Computed values

formula  symmetry  method  remark  magnetic moment [μB per formula unit]
MnCdTe2  P-4m2  PBEsol+SOC  other calculations of this phase find no net moment  5.00
La4Bi2Te  I-42d  r²SCAN+rVV10  -  0.00
TlCeMo2O8  P-3m1  r²SCAN+U  -  1.00
Hf2VO6  P42/mnm  PBE  -  1.00